Calculated properties

We ran PET-MAD-S 1.6+D3(BJ) (machine-learned potential) on HfTe2I2 (P-1) and found that its lowest ω$_{opt}$(Γ) (< 0 if imaginary) is 45.81 1/cm.
We ran r2SCAN+rVV10 on HfZrSe3Te (P3m1) (+2% biaxial strain in the (0001) plane, other dimensions held) and found that its lowest ω$_{opt}$(Γ) (< 0 if imaginary) is 20.58 1/cm.
When Cr$_2$N$_5$Nb$_2$Ta (#1) is calculated with PET-OMat-S (machine-learned potential), the lowest ω$_{opt}$(Γ) (< 0 if imaginary) is 97.25 1/cm.
We ran HSE on VB (Pnma) (on the lattice of MnB) and found that its lowest ω$_{opt}$(Γ) (< 0 if imaginary) is 245.9 1/cm.
When NbPtSe$_4$ (#10) (on the lattice of ZrNbSe4) is calculated with r2SCAN+D3(BJ), the lowest ω$_{opt}$(Γ) (< 0 if imaginary) is -119.7 1/cm.
When GaLi$_2$S$_4$Sc (#82) is calculated with AM05, the lowest ω$_{opt}$(Γ) (< 0 if imaginary) is 105.0 1/cm.
When KNa$_2$SSbSe$_3$ (#8) is calculated with PET-MAD-S 1.6 (machine-learned potential), the lowest ω$_{opt}$(Γ) (< 0 if imaginary) is 51.20 1/cm.
When Pb$_2$Ru (#140) (at 6 GPa) is calculated with HSE, the lowest ω$_{opt}$(Γ) (< 0 if imaginary) is 69.34 1/cm.
When GaSrY (#129) is calculated with GGA-PBEsol, the lowest ω$_{opt}$(Γ) (< 0 if imaginary) is 65.26 1/cm.
We ran GGA-PBEsol on 4H-CSi (#186) (+0.5% biaxial strain in the (10-10) plane) and found that its lowest ω$_{opt}$(Γ) (< 0 if imaginary) is 187.6 1/cm, its lattice thermal conductivity at 300 K, averaged over x, y and z is 384.0 W/(m·K), its lattice thermal conductivity perpendicular to the c axis at 300 K is 410.8 W/(m·K), its c-axis lattice thermal conductivity at 300 K is 330.3 W/(m·K) and its directionally averaged lattice thermal conductivity at 300 K without isotope scattering is 430.8 W/(m·K). In experiments on CSi (4H, P63mc), the thermal conductivity is 4.9 W/(cm K) (very high purity, lightly n-type) and the thermal conductivity is 4.8 W/(cm K) (single crystal, 5e+15 carriers per cm³, in the basal plane, 298 K, n-type, steady-state temperature difference). In experiments on unstrained CSi (4H, P63mc), the thermal conductivity is 324 W/(m K) (single crystal, along c, 300 K, semi-insulating).
When alpha-PbO2-type O$_2$Si is calculated with GGA-PBEsol, the lowest ω$_{opt}$(Γ) (< 0 if imaginary) is 342.7 1/cm, the average high-frequency dielectric constant is 3.553 and the direction-averaged n(0) is 1.885. In experiments on O2Si (amorphous), the refractive index is 1.46 (glass). In experiments on O2Si (α-quartz, P3121), the electronic permittivity is 2.4.
When CuHfIn (#186) is calculated with r²SCAN, the lowest ω$_{opt}$(Γ) (< 0 if imaginary) is 99.57 1/cm.